Calculated properties

formula & functional & energy of formation from the unstrained binaries [meV per cation] \\
\hline
S-doped Al₄₃Ga₅N₄₈ & HSE (32% exact exchange) & 4 \\